First-principles data

Compound  Space group  Theory  Result
ZnCdHg<sub>3</sub>S<sub>2</sub>Te<sub>3</sub>  Pm, #6  PET-OMat-S+D3(BJ) (machine-learned potential)  unit-cell volume 593.0 Å³; number of formula units Z 2
Y<sub>4</sub>SnBiS<sub>2</sub>  P2/m, #10  WC  cell volume 199.6 Å³; number of formula units Z 1
Ni2TiIn  Fm-3m  DFT (r2SCAN)  volume of the unit cell (16 atoms) 223.2 Å³; volume per atom 13.95 Å³
Cs2NaInH6  Fm-3m  DFT (r2SCAN)  volume of the conventional unit cell 694.4 Å³; number of atoms in the cell 40